Ga2AgSc3 [P4/mmm] / r2SCAN+D3(BJ) / volume of the unit cell: 112.3 Å³ / number of formula units Z: 1 / volume per atom: 18.71 Å³
VAlScFeN4 [Cm] / DFT (r2SCAN) / cell volume (32 atoms): 331.8 Å³
ZrIr [Pm-3m] / BLYP / cell volume V: 37.68 Å³ / number of atoms in the cell: 2 / volume per atom: 18.84 Å³
InBi3Ag4S8 [R-3m] / DFT (r2SCAN) / unit cell volume (hexagonal axes): 1041 Å³ / number of atoms in the cell: 48
RbHI2 [I4/mcm] / PBEsol+D3(BJ) / volume of the conventional unit cell (Z = 4): 541.9 Å³ / volume per atom: 33.87 Å³
Zn4TeS3 [P6_3mc] / DFT (r2SCAN) / volume of the unit cell: 346.2 Å³ / number of formula units Z: 2 / volume per atom: 21.64 Å³
KNaPt4Se3S3 [Cm] / MACE-MPA-0 (machine-learned potential) / unit-cell volume: 576.0 Å³ / number of formula units Z: 2
AuPdSb4 [P2_1/c] / DFT (r2SCAN) / conventional cell volume: 290.8 Å³ / number of formula units Z: 2 / volume per atom: 24.23 Å³
Sc2OsSi [F-43m] / r2SCAN+rVV10 / volume of the conventional unit cell (16 atoms): 253.4 Å³
ScAgSe2 [P-3m1] / HSEsol / cell volume V: 84.40 Å³ / number of formula units Z: 1
Ga3AlHg2Se4Te4 [C2] / PET-OMAD-S (machine-learned potential) / cell volume V (28 atoms): 795.2 Å³
ZrTi3O8 [I-42m] / DFT (r2SCAN) / volume of the conventional unit cell: 246.4 Å³ / number of formula units Z: 2
TlCs2Sb3 [R3m] / DFT-PBEsol / unit-cell volume (hexagonal axes, Z = 3): 682.7 Å³
AlRu2Ge [P4/mmm] / PET-OMAD-S (machine-learned potential) / unit cell volume (4 atoms): 52.69 Å³ / volume per atom: 13.17 Å³
TiHfO4 [Pc] / DFT-PBEsol / cell volume V (12 atoms): 128.0 Å³ / volume per atom: 10.67 Å³
ZrRh3 [R-3m] / hybrid DFT (HSE06) / conventional cell volume (hexagonal axes): 179.4 Å³ / number of atoms in the cell: 12
gamma′-AlCo3 / SevenNet-l3i5 (machine-learned potential) / unit cell volume (Z = 1): 45.62 Å³
Li2PdH4 [I4/mmm] / DFT-PBEsol / unit cell volume (Z = 2): 113.4 Å³ / volume per atom: 8.100 Å³
W2O11P2 [P2_1/c] / r2SCAN+U / cell volume V: 384.6 Å³ / number of atoms in the cell: 30
Au6CuAl2 [C2/m] / DFT (r2SCAN) / volume of the unit cell: 294.7 Å³ / number of atoms in the cell: 18
Ca2HgP2 [I4/mmm] / DFT (r2SCAN) / unit cell volume: 273.7 Å³ / number of formula units Z: 2
Zn5Cd2MgO8 [P3m1] / DFT-PBEsol / unit cell volume (16 atoms): 204.3 Å³ / volume per atom: 12.77 Å³
TiN [P6_3/mmc] / DFT (r2SCAN) / unit cell volume: 114.8 Å³ / number of atoms in the cell: 12 / volume per atom: 9.570 Å³
Sc2InC [R-3m] / SevenNet-0 (machine-learned potential) / cell volume V (hexagonal axes): 225.9 Å³ / number of formula units Z: 3